First-principles data

Formula, Method, Remark, Work function of the separated electrode [eV], Work of separation with slabs frozen at the interface geometry [J/m2]
"crystalline Ir3Os on an a-HfO2 substrate, interfacial oxygen 2 nm⁻²", r2SCAN, a learned potential made the glass, 6.092, 2.191
W3Zr on an a-HfO2 substrate, r2SCAN, a learned potential made the glass, 3.63, 3.17
crystalline TiZrC2 on an a-ZrO2 substrate, r2SCAN, a learned potential made the glass, 3.957, 1.977
crystalline Cd on amorphous Al2O3, r2SCAN, a learned potential made the glass, 4.095, 0.432